Calculated properties

monoclinic AlOs2O6 (aluminum osmium oxide) [P21/m] by r2SCAN (remark: the magnetic order is undecided) → total magnetic moment per atom 0.1 Bohr magnetons per atom
hexagonal intermetallic EuCuSn [P63/mmc] by r2SCAN+rVV10 → total magnetic moment per atom 0.0 Bohr magnetons per atom
rhombohedral intermetallic Zr2Fe14Co3 [R-3m] by PBE → total magnetic moment per atom 1.9 Bohr magnetons per atom
rhombohedral BaLaFeO3 (barium lanthanum iron oxide) [R-3m] by r2SCAN+U → total magnetic moment per atom 0.0 Bohr magnetons per atom
tetragonal RbPd5BiS2 (rubidium palladium bismuth sulfide) [P4/mmm] by r2SCAN+rVV10 → total magnetic moment per atom 0.0 Bohr magnetons per atom
monoclinic Ni4BH3 [C2/m] by r2SCAN → total magnetic moment per atom 0.0 Bohr magnetons per atom
tetragonal ZrSiSe [P4/nmm] by r2SCAN → total magnetic moment per atom 0.0 Bohr magnetons per atom
trigonal BeAuScS3 (beryllium gold scandium sulfide) [P3m1] by r2SCAN → total magnetic moment per atom 0.0 Bohr magnetons per atom